DFT results

Crystal  Symmetry  Functional  Remark  Result
CaIr4Be2Zn2  I4/mmm, tetragonal  DFT (r2SCAN)  the magnetic order is undecided  total moment μ_tot 1.47 μB per formula unit
WICl  P-1, triclinic  r²SCAN+rVV10  -  net moment 0.00 μB/formula unit
awaruite (Ni3Fe)  -  DFT (PBEsol)  -  total spin moment 4.69 μB/formula unit
V2Ni2AgO8  P21/c  PBE+U  another spin order may be lower  magnetic moment per formula unit 5.00 μB